First-principles data

According to HSE06 hybrid DFT, LiCu<sub>2</sub>TaSe<sub>4</sub> (P-42m, #111) has a calculated widest gap near the Fermi level of 2.412 eV and a calculated gap between filled and empty levels of 2.412 eV.

At the r²SCAN + spin-orbit coupling level, holes in La<sub>2</sub>YScS<sub>6</sub> (P2<sub>1</sub>/c, #14) shows a highest power factor over relaxation time (300 K) of 4.3 ×10¹⁰ W/(m K² s) and a highest power factor over relaxation time (600 K) of 13 ×10¹⁰ W/(m K² s).

At the r2SCAN meta-GGA level, MgIr<sub>2</sub>Ga (P4/mmm, #123) shows a shear modulus of 110 GPa, a Young's modulus of 280 GPa, a Poisson ratio of 0.28, a density of 14.1 g/cm³, a hydrostatic bulk modulus of 208 GPa and a universal anisotropy index of 0.06.

At the HSE06 hybrid DFT level, LaCl<sub>2</sub>F (C2/c, #15) shows a calculated band gap of 6.50 eV.

At the r2SCAN meta-GGA level, Zn<sub>2</sub>Ge<sub>2</sub>AsP<sub>3</sub> (C2, #5) shows a largest shear thickness coupling k2 of 0.1 %, a largest clamped film e31f of 0.11 C/m² and a largest harvesting figure of 0.1 GPa.

At the r²SCAN+rVV10 level, zinc telluride (111)B on hexagonal cadmium selenide (0001)A shows a work of separation of 1.12 J/m², a shortest distance across of 2.50 Å and an interface dipole of 0.709 eV.

At the r2SCAN meta-GGA level, FeAgGa (P4/nmm, #129) shows a plasma frequency of 6.02 eV, a rms Fermi velocity of 8.52 ×10⁵ m/s, a resistivity times mean free path of 12.5 ×10⁻¹⁶ Ω m², a lowest plasma frequency of 5.53 eV, a highest plasma frequency of 6.25 eV and a resistivity times mean free path along best axis of 11.3 ×10⁻¹⁶ Ω m².

At the r²SCAN+U level, Sr<sub>3</sub>CaMn<sub>2</sub>FeO<sub>10</sub> (I4mm, #107) shows an electrons per atom (filled shells, Mn 3d) of 4.8, a band centre from the Fermi level (filled shells, Mn 3d) of -4.46 eV, an electrons per atom (filled shells, Fe 3d) of 5.6, a band centre from the Fermi level (filled shells, Fe 3d) of -6.06 eV, an electrons per atom (filled shells, O 2p) of 5.1 and a band centre from the Fermi level (filled shells, O 2p) of -2.71 eV.